First-principles data

Crystal; Space group; Theory; Result
LiSi₁₁BO₂₄; No. 1; DFT (PBEsol); cell volume (74 atoms) 1535 Å³
Ca₄AuZn₃ intermetallic; No. 25; r2SCAN meta-GGA; unit cell volume (8 atoms) 207.4 Å³
Rh₂ZnPdBi₈ intermetallic; No. 139; r2SCAN meta-GGA; "cell volume V 627.0 Å³; number of formula units Z 2; volume per atom 26.13 Å³"
lepidocrocite (FeO2H); Cmcm; r2SCAN+U; "conventional cell volume 140.8 Å³; number of formula units Z 4"